| crystal | symmetry | method | permittivity at 633 nm (ε1) | permittivity at 633 nm (ε2) |
|---|---|---|---|---|
| SnV8Nb3 | P3m1 | r²SCAN | -0.56 | 30 |